At the LDA level, Mg2SnSiN4 [Ama2] shows a unit-cell volume of 383.3 Å³, a number of formula units Z of 4 and a volume per atom of 11.98 Å³.